Computed values

At the DFT-r2SCAN level, the hcp Ni (10-11) surface (outermost layer Ni, subsurface Ni) shows a vertical relaxation of surface nickel (negative towards the centre of the slab) of -0.05 Å. At the DFT-r2SCAN level, LaRhGeN [P4/nmm] shows a number of 4s electrons per germanium atom in filled states of 1.2, an occupied Ge 4s band center relative to the Fermi level of -9.12 eV, a number of 4p electrons per germanium atom in filled states of 2.3, an occupied Ge 4p band center relative to the Fermi level of -3.97 eV, a number of 2p electrons per nitrogen atom in filled states of 4.0 and an occupied N 2p band center relative to the Fermi level of -3.43 eV. At the DFT-HSE06 level, Ga₅O₇(OH) [P6₃mc] shows an electronic contribution to the dielectric constant of 3.62, a RI of 1.90, a refractive index anisotropy (Δn) of 0.048, a reflectance R (hν < Eg) of 0.097 and an electronic polarizability volume of 14.8 Å³ per formula unit. At the r2SCAN+rVV10 level, Mo₇Co [Im-3m] shows a magnetization M of 0.3 μ_B/atom. According to r2SCAN+rVV10 with HSE06 band edges, Si on Se's site in Ca2SiSe4 [Pnma] (site 8d at 0.17 0.54 0.26) (remark: further charges may be stable) has a charge-state transition level (-1/0) referenced to the VBM of 2.34 eV, a charge-state transition level (-1/0) under the CBM of 1.12 eV, a charge-state transition level (-2/-1) referenced to the VBM of 3.02 eV and a charge-state transition level (-2/-1) under the CBM of 0.43 eV. According to r2SCAN+rVV10, LaCeH₂Br₄ [P-6m2] has a closest Ce–H contact distance of 2.35 Å, a closest La–H contact distance of 2.35 Å, a closest Ce–Br contact distance of 3.04 Å and a closest La–Br contact distance of 3.06 Å. At the r2SCAN+rVV10 level, P replacing O (PO) (next to 3 Ca and 3 Mg) in Ca₂MgO₃ [P-3m1] (1/12 substitution) shows a substitutional energy of 7.7 eV. According to r2SCAN+rVV10, the (0001) surface of 2H-NbS2 [P63/mmc] (ending in S over Nb) has an E_surf of 0.2 J/m2.